Task: estimate the r2SCAN result for manganese cobalt germanide (Mn3Co4Ge) (space group I4/mmm).
Answer: ε_misfit on MgO(001) (best match with symmetry retained) 4.7 %, minimal coincident interface area (MCIA) with MgO(001) at 2% tolerance 71 Å², misfit strain for the best simple symmetry-preserving match to MgO(001) 4.7 % and strain ε at the optimal simple lattice match with MgO(001) 4.7 %